Calculated properties

Formula, Space group, Case, Method, n-type Schottky barrier height on GaN(10−10) (r2SCAN+rVV10 with HSE06 band edges) [eV], "ΦBp at the GaN(10−10) interface (r2SCAN+rVV10, HSE06 band edges) [eV]"
vanadium chromium carbide VCr2C2, Cmcm, partner: GaN(10-10), r2SCAN+rVV10 with HSE06's edges, 1.26, 1.98